First-principles data

crystal; space group; method; remark; ratio of bulk to shear moduli (K/G); longitudinal wave speed c_L [km/s]; transverse elastic wave velocity v_t [km/s]; average speed of sound [km/s]; T_D [K]; amorphous limit of the lattice thermal conductivity [W/m·K]
BaMgRh2; R-3m; r2SCAN meta-GGA; metallic, and in good metals electrons carry most of the heat; 2.51; 4.00; 2.04; 2.28; 233; 0.53
Cr4GaMnS8; F-43m; r2SCAN meta-GGA; metallic, and in good metals electrons carry most of the heat; 2.16; 5.97; 3.20; 3.57; 404; 1.0
SrIr4Bi12; Im-3; r2SCAN+rVV10; metallic, and in good metals electrons carry most of the heat; 2.17; 3.42; 1.83; 2.04; 202; 0.43
Sc5CrRu6; Immm; r2SCAN meta-GGA; metallic, and in good metals electrons carry most of the heat; 2.25; 5.70; 3.01; 3.36; 400; 1.0
In3Sr4Zn; P4/mmm; r2SCAN meta-GGA; metallic, and in good metals electrons carry most of the heat; 1.55; 3.39; 2.00; 2.21; 206; 0.40
LuU4O4S5; I4/mmm; r2SCAN meta-GGA; metallic, and in good metals electrons carry most of the heat; 1.81; 4.52; 2.55; 2.83; 322; 0.78
AlO8Te2V; P2_1/c; r2SCAN+rVV10; -; 1.39; 4.63; 2.80; 3.10; 396; 1.0
Ag3Ir2LiO6; C2/m; r2SCAN meta-GGA; -; 4.40; 4.00; 1.67; 1.89; 241; 0.75
chalcopyrite BeGeP2; -; r2SCAN meta-GGA; -; 1.28; 7.38; 4.56; 5.03; 577; 1.4
Cl10CoW2; Cc; r2SCAN+U+rVV10; -; 1.80; 2.72; 1.53; 1.71; 175; 0.38
CoLa2Pt3Si4; P-4m2; r2SCAN meta-GGA; metallic, and in good metals electrons carry most of the heat; 2.09; 4.94; 2.67; 2.98; 339; 0.84
Ir3La5MgO16; P-1; r2SCAN meta-GGA; -; 2.28; 5.47; 2.88; 3.22; 410; 1.1